First-principles data

We ran r²SCAN on cubic Sr6In2O (space group Fm-3m, no. 225) (remark: metallic, and in good metals electrons carry most of the heat) and found that its B/G is 2.79, its speed of sound (longitudinal) is 3.12 km/s, its transverse speed of sound is 1.54 km/s, its mean acoustic wave velocity is 1.73 km/s, its Debye characteristic temperature is 159 K and its minimum lattice thermal conductivity is 0.33 W/m-K.
We ran r²SCAN on monoclinic ordered In0.125Ga0.875N (space group Cm, no. 8) and found that its mean atomic volume is 12 Å^3/atom.
We ran r²SCAN on orthorhombic SrAgGaAl2 (space group Imm2, no. 44) and found that its volume-normalised absorption cross-section of a small spherical particle in water over 400–700 nm is 14 μm²/μm³ and its volume-normalised absorption cross-section of a small spherical particle in water over 700–1350 nm is 8.1 μm²/μm³.
We ran rev-vdW-DF2 on trigonal SrCd2N2 (space group P-3m1, no. 164) and found that its calculated E_gap is 0.0 eV.
We ran r²SCAN on tetragonal TaFeRhIr (space group I-4m2, no. 119) and found that its largest sphere-integrated spin magnetic moment is 3.05 Bohr magnetons.
We ran r2SCAN+rVV10 on the (001) surface of Ba6BiSe4 (space group Cmcm) (ending in half a plane of BaBi over Ba) and found that its surface energy is 0.6 J/m^2.
We ran MACE-MPA-0 (machine-learned potential) on neutral v_Al in cubic MnCoAl2 (space group Fm-3m, no. 225) (supercell size: 32 atoms, reference: pure elements) and found that its E_f is 2.8 eV.
When MgTlO6I (space group P312) (at 12 GPa) is calculated with DFT-LDA, the lowest optical phonon frequency at Γ (imaginary shown as negative) is 70.07 cm^-1.
When neutral v_Ge in orthorhombic Cs2GeAs2 (space group Ibam, no. 72) (30-atom supercell) is calculated with HISS, the calculated largest spacing between adjacent energy levels near the Fermi level is 0.442 eV, the calculated ε(lowest unoccupied) − ε(highest occupied) is 0.064 eV, the net spin magnetization integrated over the cell is 4 Bohr magnetons and the largest atomic spin magnetic moment is 0.486 Bohr magnetons.
We ran r²SCAN on rhombohedral ScAlF6 (space group R-3, no. 148) and found that its shear modulus is 38.8 GPa, its E-modulus is 72.3 GPa, its negative ratio of transverse to axial strain is -0.07, its theoretical density is 2.96 g/cm3, its bulk modulus B is 15.8 GPa and its universal anisotropy is 3.4.
We ran r2SCAN+SOC on Cu3CoS4 (space group I-42m) and found that its spin contribution to the magnetization is 0.15 T.
When CuAu-ordered In0.5Ga0.5P (absolute temperature 600 K) is calculated with r²SCAN, the κph ∥ a is 24 W/m-K, the lattice thermal conductivity along the b axis is 24 W/m-K and the c-axis lattice thermal conductivity is 20 W/m-K.